DFT results

Ca₂HfH₈ [Imm2] by r²SCAN -> absolute value of the nuclear quadrupole coupling constant of hafnium 2353 MHz, frequency of the uppermost Hf NQR line 503 MHz
ScNi2Si2 [I4/mmm], (101) surface, ending in half a plane of Sc over Ni by r²SCAN -> outward relaxation of surface Sc atoms relative to the slab center -0.39 Å
Na₂BaTiSe₄ [I4̄2m] by r2SCAN + spin-orbit coupling -> ΔSO 0.19 eV, energy separation of the spin-split valence bands 2 meV, spin-splitting parameter α of the valence band 0.13 eV Å, spin splitting ΔCB 0.00 meV
SrCaMg₂Ni [P4/mmm] by r²SCAN -> volume magnetization μ0M 0.048 T, spin polarization at the Fermi level 15 %
CrSn₂F₁₁ [Iba2] by r2SCAN+U -> Curie point Tc 0.83 K, mean-field critical temperature 1.2 K, TCW 1.2 K, spin wave (SW) bandwidth WSW 0.45 meV, spin wave stiffness parameter Dsw 0.93 meV Å², magnetic exchange stiffness (Aex) 0.01 pJ/m
Nd₃TmO₆ [R3̄] by r²SCAN -> bulk modulus B 140 GPa
amorphous As43Si9Te48 by r2SCAN+D3 (remark: a learned potential made the glass) -> energy of formation 0.082 eV per atom
BaCu₄SbAs₂ [P4/mmm] by r²SCAN -> Ba 5d partial density of states at the Fermi level per eV per Ba atom 0.19, Cu 3d partial density of states at the Fermi level per eV per Cu atom 0.17, Sb 5s partial density of states at the Fermi level per eV per Sb atom 0.014, Sb 5p partial density of states at the Fermi level per eV per Sb atom 0.70, As 4s partial density of states at the Fermi level per eV per As atom 0.017, As 4p partial density of states at the Fermi level per eV per As atom 0.46
germanium(IV) selenide (GeSe₂) [I4̄2d], -0.5% biaxial strain in the (110) plane by LDA (remark: doubtful: it relaxed to a cell whose proportions differ from the given one's by over 8%) -> average volume per atom 25.1 Å3/atom
Sc₃GaO₆ [R3̄] by r²SCAN -> Fröhlich coupling constant α for electrons 4.04, binding energy of the electron polaron 366 meV, hole Fröhlich coupling constant 3.98, h⁺ polaron binding energy 360 meV, effective LO phonon energy ħω_LO 85 meV
LaY₂ScIn₄ [R3̄m] by r²SCAN -> reflectance at a wavelength of 450 nm 58 %, reflectance at a wavelength of 550 nm 59 %, reflectance at a wavelength of 633 nm 61 %, reflectance at a wavelength of 650 nm 61 %
SrMnP2O7 [P21/c], at 600 K by r2SCAN+U -> percentage ratio of third-order to harmonic forces under classical thermal sampling 18, Γ_4ph as a percentage of Γ_total for heat-carrying phonons 16, percentage of lattice thermal conductivity from wave-like tunnelling 42
C₁₂H₈F₁₂I₂N₂ [P1̄] by r2SCAN+rVV10 -> convex hull distance ΔE_hull 312 meV/atom, cohesive energy per atom 4.47 eV per atom, D_calc 2.50 g/cm3, heat of formation with spin-orbit effects included -0.734 eV per atom
LaB3O6 [C2/c] by r²SCAN -> average partial charge on lanthanum by Bader partitioning 2.30 e, average partial charge on boron by Bader partitioning 2.44 e, average partial charge on oxygen by Bader partitioning -1.60 e
Bi₂Ge₃S₆ [C2/m], positive charge carriers (holes) by r2SCAN + spin-orbit coupling (remark: The undoped crystal's own electrons and holes change the coefficient by 10 μV/K or more up to 10¹⁸ per cm³ at 300 K, up to 10¹⁹ at 600 K and up to 10²⁰ at 900 K, and the second set's often at heavier doping and lower temperature too. Those values, of which some even have their sign reversed, hang on the gap, and on giving electrons and holes the same relaxation time. r2SCAN usually makes a gap too narrow. HSE06 gives these bands a gap of 0.38 eV) -> thermoelectric power (TEP) at 300 K with doping of 1e+18 per cubic centimetre 275 μV K⁻¹, thermoelectric power (TEP) at 300 K with doping of 1e+19 per cubic centimetre 204 μV K⁻¹, thermoelectric power (TEP) at 300 K with doping of 1e+20 per cubic centimetre 126 μV K⁻¹
Sc₂FeRu₂Rh₃B₂ [Pbam] by r²SCAN -> principal EFG component Vzz at the Sc site -2.40 ×10²¹ V/m², Sc-site field-gradient asymmetry parameter 0.98, absolute value of the nuclear quadrupole coupling constant of scandium 12.8 MHz, frequency of the uppermost Sc NQR line 2.46 MHz, principal EFG component Vzz at the Fe site 1.59 ×10²¹ V/m², Fe-site field-gradient asymmetry parameter 0.33
ZrCrAl₆ [P4/mmm] by r²SCAN (remark: doubtful) -> lowest Γ-point phonon frequency excluding acoustic modes (imaginary reported as negative) 151.7 1/cm
MgHfF₆ [Fm3̄m] by GLLB-SC (remark: doubtful) -> electron effective mass 2.16 m0
C₆H₄N₃Cl [P1̄] by r2SCAN+rVV10 -> single-crystal elastic constant C45 -1.5 GPa, single-crystal elastic constant C46 -0.8 GPa, single-crystal elastic constant C56 2.3 GPa
Ni3Ti-type HfPd₃ by r2SCAN + spin-orbit coupling (remark: The undoped crystal's own electrons and holes change the coefficient by 10 μV/K or more up to 10²¹ per cm³ at 300 K, up to 10²¹ at 600 K and up to 10²¹ at 900 K, and the second set's often at heavier doping and lower temperature too. Those values hang on the overlap, and on giving electrons and holes the same relaxation time. HSE06 gives these bands no gap) -> σ/τ (undoped, 300 K) 160 ×10¹⁸ per Ω m s, σ/τ (undoped, 600 K) 160 ×10¹⁸ per Ω m s, σ/τ (undoped, 900 K) 160 ×10¹⁸ per Ω m s
Nb₂NiZn [P4/mmm] by r²SCAN -> Nb 4d partial density of states at the Fermi level per eV per Nb atom 1.11, Ni 3d partial density of states at the Fermi level per eV per Ni atom 0.80, Zn 3d partial density of states at the Fermi level per eV per Zn atom 0.024
arsenene monolayer on a Ti₂CCl₂ electrode by r2SCAN+rVV10 -> work of separation without relaxation 0.212 J/m^2, monolayer–substrate separation 3.533 Å, contact work function 4.617 eV, ΔE_vac on adding the sheet 0.099 eV
Cs₅AuCl₄ [I4/mmm] by HSE06 -> theoretical direct band gap 3.144 eV
BaPbMo₂O₆ [Fm3̄m] by GGA-PBEsol -> average volume per atom 12.7 Å3/atom
ordered NiSe₁.₅S₀.₅ [C2/m], C2/m order with 42% unlike pairs by rev-vdW-DF2 -> electronic DOS in a window of about ±0.4 eV centered on the Fermi energy 0.508 states/eV per atom
CsKAuSb [P2₁/m], at 2 GPa by HSE06 -> theoretical band gap Eg 1.29 eV
ZrPtAg₂ [Cmcm] by HSE06 (remark: doubtful: it includes the strain energy of another functional's geometry) -> E_form -0.41 eV per atom
CuP₄Se₄I [Cmce], at 300 K by r2SCAN+rVV10 -> 50% thermal conductivity accumulation frequency at 100 nm grain size 38 1/cm, 90% thermal conductivity accumulation frequency at 100 nm grain size 121 1/cm
Sc4PtNi2In [R-3m] by GGA-PBEsol -> E_form -0.64 eV per atom
Ti₂FeNiRh₂Al₂ [P4̄m2] by r²SCAN -> single-crystal elastic constant C11 317 GPa, single-crystal elastic constant C12 87.9 GPa, single-crystal elastic constant C13 140 GPa, single-crystal elastic constant C33 298 GPa, single-crystal elastic constant C44 111 GPa, single-crystal elastic constant C66 10.8 GPa
CaLaNi₂P₂ [P3̄m1] by r²SCAN -> bulk modulus B 101 GPa
LaIrAl [Pnma] by r²SCAN -> small-sphere absorption in water over the 400–700 nm range 15 μm²/μm³, small-sphere absorption in water over the 700–1350 nm range 4.8 μm²/μm³